r2SCAN+U shifted to the HSE06 gap predicts that monoclinic LaCrF7 (P21/c) has a photon energy at which the direct absorption coefficient reaches 1 μm⁻¹ of 3.19 eV, a theoretical offset of the absorption onset above the band gap of 0.03 eV, a photon energy at which the direct absorption coefficient reaches 10 μm⁻¹ of 4.69 eV, an absorption coefficient at 589 nm from direct transitions of 0.00 per μm and a photovoltaic efficiency limit of a 0.5 μm film from direct optical transitions of 1.5 %.

r2SCAN+rVV10 shifted to the HSE06 gap predicts that monoclinic ordered TlI0.2Cl0.8 (C2/m) has a photon energy at which the direct absorption coefficient reaches 1 μm⁻¹ of 2.94 eV, a theoretical offset of the absorption onset above the band gap of 0.06 eV, a photon energy at which the direct absorption coefficient reaches 10 μm⁻¹ of 3.77 eV, an absorption coefficient at 589 nm from direct transitions of 0.00 per μm and a photovoltaic efficiency limit of a 0.5 μm film from direct optical transitions of 5.1 %.